Simulation summary

C54 TiSi2 (Fddd), +1.5% uniaxial strain along [010], other dimensions held / PBEsol / bulk resistivity at room temperature 11.7 μΩ·cm [observed: unstrained TiSi2 (Fddd): resistivity = 16.9 μΩ cm (293 K)]
gamma TiAl, at 4 GPa / PBEsol (remark: without LO-TO splitting) / highest phonon wavenumber at q = 0 (without LO–TO splitting) 329 cm^-1
β-LuAlB4 / r2SCAN / calculated VBM–CBM gap 0.00 eV
IrAl3 (P63/mmc, No. 194) / the RPA on formation and cohesion (on PBEsol's orbitals) / RPA-calculated E_form -0.69 eV atom⁻¹